Simulation summary

SrCdInGa2 (I-4m2) by r2SCAN => modulus of the gallium nuclear quadrupole coupling e²Qq/h 7.45 MHz, highest zero-field quadrupole resonance frequency of the Ga nuclei 4.01 MHz
Ti₄CuInN₂ (titanium copper indium nitride) (P6̄m2, #187) by r2SCAN => modulus of the indium nuclear quadrupole coupling e²Qq/h 389 MHz, highest zero-field quadrupole resonance frequency of the In nuclei 64.9 MHz, Vzz at the N nucleus -0.15 ×10²¹ V/m², nitrogen electric field gradient (EFG) asymmetry parameter 0.00, modulus of the nitrogen nuclear quadrupole coupling e²Qq/h 0.075 MHz, highest zero-field quadrupole resonance frequency of the N nuclei 0.056 MHz
Rb₂CuCr₄O₁₄·2H₂O (P1̄, #2) by r²SCAN+U => modulus of the copper nuclear quadrupole coupling e²Qq/h 102 MHz, highest zero-field quadrupole resonance frequency of the Cu nuclei 52.2 MHz
Ca₃Pt₉B₂As (P3̄m1, #164) by r2SCAN => modulus of the arsenic nuclear quadrupole coupling e²Qq/h 48.7 MHz, highest zero-field quadrupole resonance frequency of the As nuclei 24.4 MHz
Sc₂Ir₅AlB₂ (scandium iridium aluminum boride) (P4/mbm, #127) by r2SCAN => modulus of the aluminum nuclear quadrupole coupling e²Qq/h 4.49 MHz, highest zero-field quadrupole resonance frequency of the Al nuclei 1.35 MHz, Vzz at the B nucleus 0.26 ×10²¹ V/m², modulus of the boron nuclear quadrupole coupling e²Qq/h 0.257 MHz, highest zero-field quadrupole resonance frequency of the B nuclei 0.137 MHz
Ba2CaF8 (C2/m) by r2SCAN => modulus of the calcium nuclear quadrupole coupling e²Qq/h 3.53 MHz, highest zero-field quadrupole resonance frequency of the Ca nuclei 0.748 MHz
BiMgF₆ (bismuth magnesium fluoride) (R3̄, #148) by r2SCAN => modulus of the magnesium nuclear quadrupole coupling e²Qq/h 0.935 MHz, highest zero-field quadrupole resonance frequency of the Mg nuclei 0.281 MHz, Vzz at the F nucleus 12.6 ×10²¹ V/m², fluorine electric field gradient (EFG) asymmetry parameter 0.18
CaLuNi2Al4 (Amm2) by r2SCAN => modulus of the lutetium nuclear quadrupole coupling e²Qq/h 1660 MHz, highest zero-field quadrupole resonance frequency of the Lu nuclei 326 MHz